1. Sr4NiPdCu2 (P-6m2): r²SCAN with the coupling to phonons electronic specific heat coefficient γ calculated with r2SCAN 15.20 mJ/(mol K²)
2. Pd₂AgH₂ (P3̄m1): r²SCAN with the coupling to phonons electronic specific heat coefficient γ calculated with r2SCAN 4.03 mJ/(mol K²)
3. Tc₂ZnSi₂ (I4/mmm): r²SCAN with the coupling to phonons electronic specific heat coefficient γ calculated with r2SCAN 10.08 mJ/(mol K²)
4. Nb₄CoCu (P4/mcc): r²SCAN with the coupling to phonons electronic specific heat coefficient γ calculated with r2SCAN 32.81 mJ/(mol K²)
5. ReZn (P6̄m2): r²SCAN with the coupling to phonons electronic specific heat coefficient γ calculated with r2SCAN 3.42 mJ/(mol K²)
6. Hf2CN (R-3m): r²SCAN with the coupling to phonons electronic specific heat coefficient γ calculated with r2SCAN 3.01 mJ/(mol K²)
7. TbS (Fm-3m): r²SCAN with the coupling to phonons electronic specific heat coefficient γ calculated with r2SCAN 3.40 mJ/(mol K²)
8. Zr6RuPb2 (P-62m): r²SCAN with the coupling to phonons electronic specific heat coefficient γ calculated with r2SCAN 49.04 mJ/(mol K²)
9. Mg2AlB6 (P6/mmm): r²SCAN with the coupling to phonons electronic specific heat coefficient γ calculated with r2SCAN 4.79 mJ/(mol K²)
10. CaAlSi (P6₃/mmc): r²SCAN with the coupling to phonons electronic specific heat coefficient γ calculated with r2SCAN 3.99 mJ/(mol K²)
11. perovskite Sc₃AlN: r²SCAN with the coupling to phonons electronic specific heat coefficient γ calculated with r2SCAN 6.92 mJ/(mol K²)
12. CaLaBi (I4/mmm): r²SCAN with the coupling to phonons electronic specific heat coefficient γ calculated with r2SCAN 4.42 mJ/(mol K²)
13. TbSc₄S₅ (P6₃/mmc): r²SCAN with the coupling to phonons electronic specific heat coefficient γ calculated with r2SCAN 14.57 mJ/(mol K²)
14. Zr2Mo3Al (P63/mmc): r²SCAN with the coupling to phonons electronic specific heat coefficient γ calculated with r2SCAN 17.87 mJ/(mol K²)
15. Na2Au3Sn (R-3m): r²SCAN with the coupling to phonons electronic specific heat coefficient γ calculated with r2SCAN 4.85 mJ/(mol K²)
16. Ag₃Ga (Pmmn): r²SCAN with the coupling to phonons electronic specific heat coefficient γ calculated with r2SCAN 4.10 mJ/(mol K²)
17. La3Al (Pm-3m): r²SCAN with the coupling to phonons electronic specific heat coefficient γ calculated with r2SCAN 63.61 mJ/(mol K²)
18. HfAs (Fm-3m): r²SCAN with the coupling to phonons electronic specific heat coefficient γ calculated with r2SCAN 4.49 mJ/(mol K²)
19. CuBe₃ (P6₃/mmc): r²SCAN with the coupling to phonons electronic specific heat coefficient γ calculated with r2SCAN 2.78 mJ/(mol K²)
20. LiAu3 (Pm-3m): r²SCAN with the coupling to phonons electronic specific heat coefficient γ calculated with r2SCAN 3.75 mJ/(mol K²)
21. LaAgBi₂ (P4/nmm): r²SCAN with the coupling to phonons electronic specific heat coefficient γ calculated with r2SCAN 5.73 mJ/(mol K²)
22. La₃SnC (Pm3̄m): r²SCAN with the coupling to phonons electronic specific heat coefficient γ calculated with r2SCAN 10.17 mJ/(mol K²)
23. B2 TiOs (Pm-3m): r²SCAN with the coupling to phonons electronic specific heat coefficient γ calculated with r2SCAN 0.84 mJ/(mol K²)
24. Li2AgCd (Fm-3m): r²SCAN with the coupling to phonons electronic specific heat coefficient γ calculated with r2SCAN 4.66 mJ/(mol K²)